DFT results

At the DFT-HSE06 level, BaMgSn2O6 (space group C2/m) (temperature: 300) shows a c-axis lattice thermal conductivity at room temperature from the Boltzmann transport equation with HSE06 of 3.88 W/(m·K).